Simulation summary

With r2SCAN, we obtain for Mg2Pd5Cu (Pbam) a convex hull distance ΔE_hull of 14 meV atom⁻¹, a crystal binding energy relative to isolated atoms of 3.94 eV/atom, a D(EF) of 0.45 per eV per atom, an unrenormalized Sommerfeld coefficient γ0 of 8.56 mJ/(mol K²) and a D_calc of 9.06 g/cm³.

When BiNa (P4/mmm) is measured, the density is 6.65 g/cm³ (X-ray) and the formation enthalpy is -15.6 kcal/mol (298 K). With r²SCAN+rVV10, we obtain for CuAu-type BiNa a convex hull distance ΔE_hull of 0.0 meV atom⁻¹, a crystal binding energy relative to isolated atoms of 2.23 eV/atom, a D(EF) of 0.32 per eV per atom, an unrenormalized Sommerfeld coefficient γ0 of 1.52 mJ/(mol K²), a D_calc of 6.95 g/cm³ and a formation energy with SOC of -0.392 eV/atom.

With r²SCAN+rVV10, we obtain for La2YScO (P4/mmm) a convex hull distance ΔE_hull of 41 meV atom⁻¹, a crystal binding energy relative to isolated atoms of 5.24 eV/atom, a D(EF) of 0.81 per eV per atom, an unrenormalized Sommerfeld coefficient γ0 of 9.50 mJ/(mol K²) and a D_calc of 5.59 g/cm³.

With r2SCAN, we obtain for Ag3TeS (P-1, triclinic) a convex hull distance ΔE_hull of 59 meV atom⁻¹, a crystal binding energy relative to isolated atoms of 2.81 eV/atom, a D(EF) of 0.25 per eV per atom, an unrenormalized Sommerfeld coefficient γ0 of 3.00 mJ/(mol K²), a D_calc of 6.98 g/cm³ and a formation energy with SOC of -0.045 eV/atom.

Calculations on CaMn2Ga9 (P6/mmm) with r2SCAN yield a convex hull distance ΔE_hull of 109 meV atom⁻¹, a crystal binding energy relative to isolated atoms of 3.01 eV/atom, a D(EF) of 0.36 per eV per atom, an unrenormalized Sommerfeld coefficient γ0 of 10.1 mJ/(mol K²) and a D_calc of 6.10 g/cm³.

Calculations on Al9Pt2Y3 (Immm, orthorhombic) with r2SCAN yield a convex hull distance ΔE_hull of 62 meV atom⁻¹, a crystal binding energy relative to isolated atoms of 4.77 eV/atom, a D(EF) of 0.33 per eV per atom, an unrenormalized Sommerfeld coefficient γ0 of 10.9 mJ/(mol K²), a D_calc of 5.72 g/cm³ and a formation energy with SOC of -0.763 eV/atom.

Calculations on Mn5CrW2B2 (P4/mbm, tetragonal) with r2SCAN yield a convex hull distance ΔE_hull of 134 meV atom⁻¹, a crystal binding energy relative to isolated atoms of 4.88 eV/atom, a D(EF) of 0.57 per eV per atom, an unrenormalized Sommerfeld coefficient γ0 of 13.5 mJ/(mol K²), a D_calc of 10.62 g/cm³ and a formation energy with SOC of -0.075 eV/atom.

Calculations on IrZrSc2 (Cmcm, orthorhombic) with r2SCAN yield a convex hull distance ΔE_hull of 88 meV atom⁻¹, a crystal binding energy relative to isolated atoms of 5.80 eV/atom, a D(EF) of 0.89 per eV per atom, an unrenormalized Sommerfeld coefficient γ0 of 8.36 mJ/(mol K²), a D_calc of 7.30 g/cm³ and a formation energy with SOC of -0.581 eV/atom.

With r2SCAN, we obtain for Al6Ga2Ir (P-62m, hexagonal) a convex hull distance ΔE_hull of 63 meV atom⁻¹, a crystal binding energy relative to isolated atoms of 4.09 eV/atom, a D(EF) of 0.26 per eV per atom, an unrenormalized Sommerfeld coefficient γ0 of 5.40 mJ/(mol K²), a D_calc of 5.54 g/cm³ and a formation energy with SOC of -0.268 eV/atom.

Calculations on ZnPtRhFe (F-43m, cubic) with r2SCAN yield a convex hull distance ΔE_hull of 17 meV atom⁻¹, a crystal binding energy relative to isolated atoms of 4.75 eV/atom, a D(EF) of 0.83 per eV per atom, an unrenormalized Sommerfeld coefficient γ0 of 7.80 mJ/(mol K²), a D_calc of 12.71 g/cm³ and a formation energy with SOC of -0.421 eV/atom.

Calculations on Mg3Ni2Si4 (C2/m) with r2SCAN yield a convex hull distance ΔE_hull of 91 meV atom⁻¹, a crystal binding energy relative to isolated atoms of 3.92 eV/atom, a D(EF) of 0.40 per eV per atom, an unrenormalized Sommerfeld coefficient γ0 of 8.55 mJ/(mol K²) and a D_calc of 3.62 g/cm³.

With r2SCAN, we obtain for PtPdY2 (P4/mmm, tetragonal) a convex hull distance ΔE_hull of 52 meV atom⁻¹, a crystal binding energy relative to isolated atoms of 5.60 eV/atom, a D(EF) of 0.54 per eV per atom, an unrenormalized Sommerfeld coefficient γ0 of 5.08 mJ/(mol K²), a D_calc of 9.38 g/cm³ and a formation energy with SOC of -1.077 eV/atom.